Simulation summary

Ba2SrSeO6 (Fm-3m) / HSE06 / unit cell volume: 583.1 Å³ / number of atoms in the cell: 40